derived from a search for surface states (r2SCAN+rVV10) run on SrAg2GeS4 [I222] finished: share of the crystal's semilocal gap that the face keeps = 100 %